Computed values

| Formula | Space group | System | Theory | Remark | Result |
|---|---|---|---|---|---|
| TiIrZnAl | F-43m | -1% uniaxial strain along [111] | PBEsol on HSE06 bands + spin-orbit coupling | - | electron mobility at 300 K (mean over directions) 33.02 cm²/(V s); electron mobility at 300 K (along the stress) 33.27 cm²/(V s); electron mobility at 300 K (across the stress, on average) 32.89 cm²/(V s); hole mobility at 300 K (mean over directions) 96.90 cm²/(V s); hole mobility at 300 K (along the stress) 102.0 cm²/(V s); hole mobility at 300 K (across the stress, on average) 94.34 cm²/(V s) |
| Sr-Pd-Ga compound SrPd4Ga6 | #187 | - | r2SCAN | - | phonon-limited resistivity at 300 K along the best direction in r2SCAN, with any correction for spin-orbit coupling 12.43 μΩ cm |
| Ba-Au-Ga compound Ba2Au5Ga2 | #123 | - | r2SCAN | - | reflectance (450 nm) 47 %; reflectance (550 nm) 45 %; reflectance (633 nm) 48 %; reflectance (650 nm) 49 % |
| Fddd TiSi2(001)/P-4m2 Ga2AsP(001) [zincblende (100)] stack | - | - | r²SCAN+rVV10 | this method failed a lab check: work of separation | work of separation 1.58 J/m² |
| CaLaMgTaO6 | #7 | - | HSE06 | - | net magnetic moment 0.0 μB per atom |
| calcium neptunium oxide (CaNpO4) | #12 | - | Boltzmann equation in r²SCAN+rVV10 | - | share of the lattice thermal conductivity that is tunnelling between modes at 300 K by the Boltzmann equation in r2SCAN 2.71 %; mean width of the phonons, as a share of their frequency, at 300 K by the Boltzmann equation in r2SCAN 1.94 % |
| parakeldyshite (Na2ZrSi2O7) | - | (011) surface plane, outermost layer Na, subsurface O | r2SCAN | - | filled surface states above valence top 1.17 eV; empty surface states below conduction bottom 0.67 eV; tensile surface stress averaged over directions -0.3 N/m |
| ordered AgAlTe0.5Se1.5 | #5 | H_i | r²SCAN+rVV10 with HSE06 band edges | - | zero phonon line (electron capture at charge 0) 1.35 eV; relaxation energy (electron capture at charge 0) 1.01 eV |
| Rh-Co-Pt compound RhCo2Pt2 | #12 | - | PBEsol | - | net magnetic moment 1.0 μB per atom |
| NaEu(C2O4)(SO3)·3H2O | P-1 | - | r²SCAN+rVV10 | - | gap slope with pressure 40.1 meV/GPa; theoretical gap slope with log volume -1.47 eV; theoretical least direct gap slope with log volume -1.58 eV; log moment slope with log volume 0.28; hydrostatic bulk modulus 36.6 GPa |
| L12 Fe3Ga | - | - | the RPA on formation and cohesion (on r²SCAN's orbitals) | - | cohesive energy by the RPA 3.94 eV per atom; formation energy by the RPA -0.099 eV per atom |
| BaAg2SiSe2S2 | #5 | - | r²SCAN+rVV10 and r²SCAN | - | elastic constant (C46) -5.0 GPa |